DFT results

tetragonal Ti4Sb2N in I4/mmm by r2SCAN => NN Ti–N separation 2.08 Å, NN Ti–Sb separation 2.86 Å
anti-K2NiF4-type Ca4Sb2O, (101) surface, top layer half a plane of CaO, then Ca, from the bulk band edges by r2SCAN+rVV10 => valence band maximum below the vacuum level 2.9 eV